{"compound": "NbCo2Rh", "space_group": "P4/mmm", "method": "r²SCAN", "TMF [K]": 574, "Curie–Weiss temperature [K]": 574, "energy span of the magnon dispersion [meV]": 586}
{"compound": "Cr2RuSe4", "space_group": "P-1", "method": "r²SCAN", "TMF [K]": 1070, "Curie–Weiss temperature [K]": -928, "energy span of the magnon dispersion [meV]": 345, "speed of the fastest magnons [km/s]": 70}
{"compound": "Hf2Co2Ga", "space_group": "P4/mbm", "method": "r²SCAN", "TMF [K]": 648, "Curie–Weiss temperature [K]": 379}
{"compound": "Na2VBr2Cl2", "space_group": "Cmmm", "method": "r2SCAN+U+rVV10", "TMF [K]": 24, "Curie–Weiss temperature [K]": -28, "energy span of the magnon dispersion [meV]": 3.9, "speed of the fastest magnons [km/s]": 2.2}
{"compound": "K2BaOsO5", "space_group": "Immm", "method": "r²SCAN", "TMF [K]": 459, "Curie–Weiss temperature [K]": -435, "energy span of the magnon dispersion [meV]": 156, "speed of the fastest magnons [km/s]": 92}
{"compound": "Ba5V5O14", "space_group": "C2", "method": "r2SCAN+U", "TMF [K]": 221, "Curie–Weiss temperature [K]": 155}
{"compound": "Fe2SbCl8", "space_group": "C2/m", "method": "r2SCAN+U+rVV10", "TMF [K]": 205, "Curie–Weiss temperature [K]": 66, "energy span of the magnon dispersion [meV]": 39, "speed of the fastest magnons [km/s]": 7.5}
{"compound": "V2Ru3Ga", "space_group": "P4/mmm", "method": "r²SCAN", "TMF [K]": 118, "Curie–Weiss temperature [K]": 118}
{"compound": "C8H18Cu3N12O6S2", "space_group": "P-1", "method": "r2SCAN+rVV10", "TMF [K]": 46, "Curie–Weiss temperature [K]": 46, "energy span of the magnon dispersion [meV]": 47}
{"compound": "ScNi2Si3", "space_group": "I4/mmm", "method": "r²SCAN", "TMF [K]": 218, "Curie–Weiss temperature [K]": 218, "energy span of the magnon dispersion [meV]": 497}
{"compound": "Mn3Cr3W2O16", "space_group": "P1", "method": "r2SCAN+U", "TMF [K]": 159, "Curie–Weiss temperature [K]": 115}
{"compound": "Ca2MnAlS5", "space_group": "Cmc21", "method": "r²SCAN", "TMF [K]": 79, "Curie–Weiss temperature [K]": -70}
{"compound": "vanadium(IV) fluoride (VF4)", "space_group": "C2/m", "method": "r2SCAN+U+rVV10", "TMF [K]": 40, "Curie–Weiss temperature [K]": 40}
{"compound": "Ba2Cu2O5", "space_group": "Pbam", "method": "r²SCAN", "TMF [K]": 38, "Curie–Weiss temperature [K]": 38, "energy span of the magnon dispersion [meV]": 296}
{"compound": "NaLiFe2P2", "space_group": "P4mm", "method": "r²SCAN", "TMF [K]": 455, "Curie–Weiss temperature [K]": -1300, "energy span of the magnon dispersion [meV]": 378, "speed of the fastest magnons [km/s]": 130}
{"compound": "Hf3Fe2Ru", "space_group": "P4/mmm", "method": "r²SCAN", "TMF [K]": 494, "Curie–Weiss temperature [K]": 246}
{"compound": "Y2MgCrO6", "space_group": "P-1", "method": "r2SCAN+U", "TMF [K]": 9.3, "Curie–Weiss temperature [K]": 6.0, "energy span of the magnon dispersion [meV]": 4.2, "speed of the fastest magnons [km/s]": 0.76}
{"compound": "Sr6Mn5O15", "space_group": "R32", "method": "r²SCAN", "TMF [K]": 518, "Curie–Weiss temperature [K]": -522, "lowest magnon propagation speed [km/s]": 3.8}
{"compound": "Pt2IrO6", "space_group": "C2/m", "method": "r²SCAN", "TMF [K]": 249, "Curie–Weiss temperature [K]": -196, "energy span of the magnon dispersion [meV]": 237, "speed of the fastest magnons [km/s]": 110, "lowest magnon propagation speed [km/s]": 0.34}
{"compound": "NaMnIn2Cl5", "space_group": "Cmc21", "method": "r2SCAN+U+rVV10", "TMF [K]": 62, "Curie–Weiss temperature [K]": -61, "energy span of the magnon dispersion [meV]": 6.4, "speed of the fastest magnons [km/s]": 3.9}
{"compound": "CrV3O10", "space_group": "P-4m2", "method": "r²SCAN", "TMF [K]": 217, "Curie–Weiss temperature [K]": 217, "energy span of the magnon dispersion [meV]": 242}
{"compound": "La2CoAgC", "space_group": "P4/mmm", "method": "r²SCAN", "remark": "The state that began with all its spins parallel has lost its moments, and lies 47 meV per spin above this order in r2SCAN, which is far less than parallel spins do in the model. So its spins don't follow the model, and none of these values can be relied on", "TMF [K]": 498, "Curie–Weiss temperature [K]": -401, "energy span of the magnon dispersion [meV]": 339}
{"compound": "LaFe2SiP", "space_group": "I4mm", "method": "r²SCAN", "remark": "With all its spins parallel, the crystal lies 71 meV per spin above this order in r2SCAN, which is far less than in the model. So its spins don't follow the model, and none of these values can be relied on", "TMF [K]": 462, "Curie–Weiss temperature [K]": -673, "energy span of the magnon dispersion [meV]": 434, "speed of the fastest magnons [km/s]": 100, "lowest magnon propagation speed [km/s]": 45}
{"compound": "Cr6AlSn", "space_group": "R-3", "method": "r²SCAN", "remark": "The state that began with all its spins parallel has lost its moments, and lies 284 meV per spin above this order in r2SCAN, which is far less than parallel spins do in the model. So its spins don't follow the model, and none of these values can be relied on", "TMF [K]": 2460, "Curie–Weiss temperature [K]": -3010, "energy span of the magnon dispersion [meV]": 418, "speed of the fastest magnons [km/s]": 96}
{"compound": "Zr2WCo3", "space_group": "R-3m", "method": "r²SCAN", "TMF [K]": 463, "energy span of the magnon dispersion [meV]": 371, "speed of the fastest magnons [km/s]": 45}
{"compound": "FrMnP", "space_group": "P4/nmm", "method": "r²SCAN", "TMF [K]": 1130, "Curie–Weiss temperature [K]": -2280, "energy span of the magnon dispersion [meV]": 132, "lowest magnon propagation speed [km/s]": 10}